formula & space group & theory & result \\
\hline
VPb2RbCl8 & #10 & r2SCAN+U+rVV10 & absolute value of the spin moment μ_S at the V site (SOC included) 1.76 Bohr magnetons \\
Bi3GdO4Br4 & #99 & r2SCAN+rVV10 & absolute value of the spin moment μ_S at the Gd site (SOC included) 6.83 Bohr magnetons \\
BiCuNpO6 & Cc & r2SCAN+U & absolute value of the spin moment μ_S at the Cu site (SOC included) 0.66 Bohr magnetons \\
Pu2C3N6 & #12 & r2SCAN meta-GGA & absolute value of the spin moment μ_S at the Pu site (SOC included) 4.29 Bohr magnetons \\
PuScKBr6 & #163 & r2SCAN+U & absolute value of the spin moment μ_S at the Sc site (SOC included) 0.28 Bohr magnetons; absolute value of the spin moment μ_S at the Pu site (SOC included) 5.15 Bohr magnetons; net spin magnetisation including spin-orbit coupling 5.86 μB per formula unit \\
EuTlS2 & #166 & r2SCAN+rVV10 & absolute value of the spin moment μ_S at the Eu site (SOC included) 6.34 Bohr magnetons \\
CoPt3Cu2 & Cmmm & r2SCAN meta-GGA & absolute value of the spin moment μ_S at the Co site (SOC included) 2.23 Bohr magnetons \\
K2SrNp2O7 & I4/mmm & r2SCAN+U & absolute value of the spin moment μ_S at the Np site (SOC included) 1.63 Bohr magnetons \\
SnCrRbCl6 & #149 & r2SCAN+U+rVV10 & absolute value of the spin moment μ_S at the Cr site (SOC included) 2.73 Bohr magnetons \\
Rh2HfYb & #123 & r2SCAN meta-GGA & absolute value of the spin moment μ_S at the Yb site (SOC included) 0.22 Bohr magnetons; net spin magnetisation including spin-orbit coupling 0.23 μB per formula unit \\
CoGd7I12 & #1 & r2SCAN+rVV10 & absolute value of the spin moment μ_S at the Co site (SOC included) 0.96 Bohr magnetons; net spin magnetisation including spin-orbit coupling 20.97 μB per formula unit \\
CoHfGe & #62 & r2SCAN meta-GGA & absolute value of the spin moment μ_S at the Co site (SOC included) 1.00 Bohr magnetons; net spin magnetisation including spin-orbit coupling 0.92 μB per formula unit \\
NpSc2Ba3O9 & #164 & r2SCAN+U & absolute value of the spin moment μ_S at the Np site (SOC included) 0.96 Bohr magnetons; net spin magnetisation including spin-orbit coupling 0.95 μB per formula unit \\
PtPd2Ni3 & #2 & r2SCAN meta-GGA & absolute value of the spin moment μ_S at the Ni site (SOC included) 0.97 Bohr magnetons; absolute value of the spin moment μ_S at the Pd site (SOC included) 0.28 Bohr magnetons; absolute value of the spin moment μ_S at the Pt site (SOC included) 0.36 Bohr magnetons; net spin magnetisation including spin-orbit coupling 3.55 μB per formula unit \\
IrCu2AgCl8 & #2 & r2SCAN+U & absolute value of the spin moment μ_S at the Ir site (SOC included) 0.14 Bohr magnetons \\
Co9MoTa2 & #123 & r2SCAN meta-GGA & absolute value of the spin moment μ_S at the Ta site (SOC included) 0.25 Bohr magnetons; absolute value of the spin moment μ_S at the Mo site (SOC included) 0.36 Bohr magnetons; net spin magnetisation including spin-orbit coupling 4.62 μB per formula unit \\